{"compound": "TiRhPdIn", "space_group": "I-4m2", "method": "r²SCAN", "interband ε2 (3 eV)": 20, "interband ε2 (5 eV)": 8.3}
{"compound": "Pd4BiAs", "space_group": "C2/c, monoclinic", "method": "r²SCAN", "interband ε2 (0.5 eV)": 79, "interband ε2 (0.75 eV)": 38, "interband ε2 (1 eV)": 30, "interband ε2 (1.25 eV)": 23, "interband ε2 (1.5 eV)": 22, "interband ε2 (2 eV)": 18}
{"compound": "La2Mg3Ga2", "space_group": "C2/m", "method": "r²SCAN", "interband ε2 (3 eV)": 10, "interband ε2 (5 eV)": 5.9}
{"compound": "BiPdF6", "space_group": "Fm-3m, cubic", "method": "r²SCAN", "interband ε2 (3 eV)": 3.9, "interband ε2 (5 eV)": 0.88}
{"compound": "Zr3Ir2PdZnAl2", "space_group": "Amm2, orthorhombic", "method": "r²SCAN", "interband ε2 (3 eV)": 14, "interband ε2 (5 eV)": 11}
{"compound": "LaSc2Ag2In2", "space_group": "R-3m, rhombohedral", "method": "r²SCAN", "interband ε2 (0.5 eV)": 41, "interband ε2 (0.75 eV)": 28, "interband ε2 (1 eV)": 31, "interband ε2 (1.25 eV)": 28, "interband ε2 (1.5 eV)": 22, "interband ε2 (2 eV)": 18}
{"compound": "Y2NiRh", "space_group": "P4/mmm", "method": "r²SCAN", "interband ε2 (0.5 eV)": 41, "interband ε2 (0.75 eV)": 34, "interband ε2 (1 eV)": 25, "interband ε2 (1.25 eV)": 20, "interband ε2 (1.5 eV)": 15, "interband ε2 (2 eV)": 8.8}
{"compound": "EuRuRhGe2", "space_group": "I-4m2, tetragonal", "method": "r²SCAN", "interband ε2 (3 eV)": 9.9, "interband ε2 (5 eV)": 7.2}